{"formula": "orthorhombic Y₂AuTe", "sg": "#63", "case": "temperature: 300, mass of: Au, mass: 89.0", "xc": "Boltzmann equation in the hybrid HSE06, with Au's mass set to 89", "mean frequency-normalised phonon broadening at 300 K from HSE06 Boltzmann transport with one element's atomic mass artificially changed [%]": 1.10, "off-diagonal share of the phonon thermal conductivity at 300 K in an HSE06 BTE calculation with the mass of one atomic species changed [%]": 3.36, "Γ_4ph/Γ_total of heat-carrying modes (300 K, BTE, HSE06, modified mass for one element) [%]": 10.9, "κL-weighted median phonon MFP at 300 K (HSE06 BTE, one element's atomic mass modified) [nm]": 15.4}